Pm-3m PrHg(110) on F-43m CdSe(110) was studied in r2SCAN+rVV10 with HSE06 band edges (remark: this method failed a lab check: a barrier's change between two metals on one substrate; 4f levels left out), where its barrier height ΦBn equals -0.316 eV and its barrier height ΦBp equals 1.71 eV. trivanadium silicide (100) (Pm-3n) deposited on ruthenium ditelluride (100) (Pa-3) was studied in r2SCAN+rVV10 with HSE06 band edges (remark: this method failed a lab check: a barrier's change between two metals on one substrate), where its barrier height ΦBn equals -0.53 eV and its barrier height ΦBp equals 1.23 eV. Within r2SCAN with HSE06 band edges, AlGaN2(0001) with a Hf5Ge3 overlayer (remark: this method failed its lab check) is found to have a barrier height ΦBn of 0.83 eV and a barrier height ΦBp of 3.35 eV. Within r2SCAN with HSE06 band edges, VCo2Ga on β-Ga2O3(001) (remark: this method failed its lab check) is found to have a barrier height ΦBn of 0.56 eV and a barrier height ΦBp of 3.63 eV. Within r2SCAN+rVV10 with HSE06 band edges, copper(111) (Fm-3m) deposited on Rb2P3(111) (Fmmm) (remark: this method failed a lab check: a barrier's change between two metals on one substrate) is found to have a barrier height ΦBn of 0.869 eV and a barrier height ΦBp of 0.487 eV. Within r2SCAN+rVV10 with HSE06 band edges, FeAl3Si2(001) (Pbcn) deposited on lead zirconate (001) (Pbam) (remark: this method failed a lab check: a barrier's change between two metals on one substrate) is found to have a barrier height ΦBn of 0.01 eV and a barrier height ΦBp of 3.52 eV. Within r2SCAN with HSE06 band edges, V2Ga5 on AlGaN2(10-10) (remark: this method failed its lab check) is found to have a barrier height ΦBn of 1.96 eV and a barrier height ΦBp of 2.23 eV. Within r2SCAN+rVV10 with HSE06 band edges, P-3m1 Sb2Te(0001) on P-4m2 Ga2AsP(100) [zincblende (110)] (remark: this method failed a lab check: a barrier's change between two metals on one substrate) is found to have a barrier height ΦBn of 1.31 eV and a barrier height ΦBp of 0.445 eV.